r2SCAN+rVV10 predicts that tetragonal Fr$_{2}$AgBr$_{5}$ in I4mm, #107 has a hole effective mass in the ab plane of 2.3 m_0 and an effective hole mass along the crystallographic c axis of 1.9 m_0.
r2SCAN+rVV10 gives orthorhombic Sn(SCN)F in Pnma, #62 a hole effective mass along the b axis of 0.88 m_0, a m$_{h}$* along a of 1.0 m_0 and an effective hole mass along the crystallographic c axis of 2.3 m_0.
r2SCAN+rVV10 gives rhombohedral Li$_{2}$TlAsBr$_{6}$ in R$\bar{3}$, #148 a hole effective mass in the ab plane of 0.65 m_0 and an effective hole mass along the crystallographic c axis of 0.47 m_0.
r2SCAN+U predicts that orthorhombic Mg$_{2}$CoV$_{2}$O$_{8}$ in Cmce, #64 has a m$_{h}$* along a of 2.0 m_0 and an effective hole mass along the crystallographic c axis of 3.3 m_0.
r2SCAN+rVV10 predicts that monoclinic Ca$_{3}$MgBr$_{2}$Cl$_{6}$ in C2/m, #12 has a hole mass along an axis tilted 31° from [101] of 2.0 m_0, a hole mass along an axis tilted 11° from [10$\bar{1}$] of 3.9 m_0 and a hole effective mass along the b axis of 7.7 m_0.
r²SCAN gives orthorhombic CaSe$_{2}$O$_{5}$ in Pbca, #61 a m$_{h}$* along a of 2.3 m_0, an effective hole mass along the crystallographic c axis of 2.7 m_0 and a hole effective mass along the b axis of 28 m_0.
r2SCAN+rVV10 predicts that triclinic C$_{20}$H$_{25}$NO$_{4}$ in P1, #1 has a hole effective mass along the b axis of 0.77 m_0 and a hole effective mass at 2° from the a axis of 12 m_0.
r²SCAN predicts that rhombohedral CaRuO$_{3}$ in R$\bar{3}$, #148 has a hole effective mass in the ab plane of 11 m_0 and an effective hole mass along the crystallographic c axis of 2.9 m_0.
r2SCAN+rVV10 predicts that Ba5OSe4 in I4 has a hole effective mass in the ab plane of 0.72 m_0 and an effective hole mass along the crystallographic c axis of 3.1 m_0.
r²SCAN gives rhombohedral Ag$_{3}$PS$_{3}$ in R3c, #161 a hole effective mass in the ab plane of 0.46 m_0 and an effective hole mass along the crystallographic c axis of 1.2 m_0.
r2SCAN+U+rVV10 predicts that NiAl2Cl8 in C2/c has a hole effective mass m$_{h}$* at 9° from the (001) normal of 5.5 m_0, a hole effective mass along the b axis of 6.0 m_0 and a hole effective mass at 9° from the a axis of 9.9 m_0.
r²SCAN predicts that orthorhombic TlAgF$_{2}$ in Amm2, #38 has a m$_{h}$* along a of 0.51 m_0, an effective hole mass along the crystallographic c axis of 9.7 m_0 and a hole effective mass along the b axis of 11 m_0.
r²SCAN gives BaPt2S4 in P21/m a hole eff. mass (4° from bc-plane normal) of 1.2 m_0, a hole effective mass along the b axis of 1.4 m_0 and a hole effective mass at 4° from the c axis of 1.9 m_0.
r²SCAN predicts that monoclinic SrPt(SO$_{4}$)$_{2}$ in C2/m, #12 has a hole effective mass along the b axis of 1.6 m_0 and a hole effective mass at 2° from the c axis of 11 m_0.
r²SCAN gives rhombohedral CaGa$_{2}$As$_{2}$ in R$\bar{3}$m, #166 a hole effective mass in the ab plane of 0.35 m_0 and an effective hole mass along the crystallographic c axis of 0.044 m_0.
r2SCAN+rVV10 gives triclinic C$_{16}$H$_{14}$N$_{2}$O$_{3}$ in P$\bar{1}$, #2 a hole effective mass along the b axis of 5.4 m_0 and a hole mass along an axis tilted 20° from [101] of 39 m_0.
r²SCAN gives K2TeOF4 in Cmcm an effective hole mass along the crystallographic c axis of 13 m_0, a m$_{h}$* along a of 17 m_0 and a hole effective mass along the b axis of 31 m_0.
r2SCAN+rVV10 gives rhombohedral BaSrAsBr in R3m, #160 a hole effective mass in the ab plane of 2.6 m_0 and an effective hole mass along the crystallographic c axis of 6.0 m_0.
r2SCAN+rVV10 predicts that monoclinic TlBrCl$_{4}$ in C2/c, #15 has a hole effective mass at 4° from the a axis of 1.4 m_0 and a hole effective mass m$_{h}$* at 4° from the (001) normal of 9.0 m_0.
r2SCAN+rVV10 gives monoclinic Cu$_{3}$(SeO$_{3}$)$_{2}$I$_{2}$ in C2/m, #12 a hole effective mass along the b axis of 1.5 m_0, a hole effective mass at 2° from the a axis of 2.5 m_0 and a hole effective mass m$_{h}$* at 2° from the (001) normal of 4.1 m_0.
r²SCAN predicts that monoclinic NaSrBO$_{3}$ in P2$_{1}$/c, #14 has a m$_{h}$* along a of 2.2 m_0 and a hole effective mass along the b axis of 2.6 m_0.
r2SCAN+rVV10 predicts that tetragonal Zn$_{2}$SnSe$_{4}$ in I$\bar{4}$, #82 has a hole effective mass in the ab plane of 0.55 m_0 and an effective hole mass along the crystallographic c axis of 0.73 m_0.
r²SCAN gives triclinic AgCu$_{3}$F$_{7}$ in P$\bar{1}$, #2 a hole mass along an axis tilted 22° from [11$\bar{1}$] of 5.6 m_0 and a hole mass along an axis tilted 13° from [1$\bar{1}$1] of 20 m_0.
r2SCAN+U predicts that triclinic ZnCrSF$_{5}$ in P1, #1 has a hole effective mass along [101] of 9.8 m_0 and a hole mass along an axis tilted 10° from [10$\bar{1}$] of 14 m_0.